{"formula": "Sr5Cu2F12", "sg": "C2/m", "xc": "r2SCAN+rVV10", "unit-cell volume (38 atoms) [Å³]": 590.9, "volume per atom [Å³]": 15.55}
{"formula": "GaAl2As3", "sg": "No. 36", "xc": "LDA", "unit-cell volume (24 atoms) [Å³]": 536.6}